Computed values

formula  space group  functional  volume [Å³ per atom]
hexagonal ordered Ta1.5Nb0.5S3  P6322  DFT (r2SCAN)  18.4